Calculated properties

formula & symmetry & system & theory & mean fractional linewidth ⟨Γ/ω⟩ at room temperature from the phonon BTE (r2SCAN, one element assigned a different mass) [%] & wave-like tunneling fraction of the lattice thermal conductivity at room temperature from the Boltzmann transport equation in r2SCAN with the mass of one element altered [%] & Γ_4ph/Γ_total of heat-carrying phonons at room temperature (r2SCAN, BTE, mass of one element changed) [%] & κ-weighted median phonon MFP at room temperature with mass substitution on one element (Boltzmann transport, r2SCAN meta-GGA) [nm] \\
\hline
Nd3GaTe2 & C2/m & temperature: 300, mass of: Nd, mass: 45.0 & Boltzmann equation in r²SCAN, with Nd's mass set to 45 & 0.73 & 2.41 & 5.3 & 68.9 \\
NaCa3RuO6 & R-3c & temperature: 300, mass of: Na, mass: 200.0 & Boltzmann equation in r²SCAN, with Na's mass set to 200 & 2.20 & 14.00 & 6.0 & 18.3 \\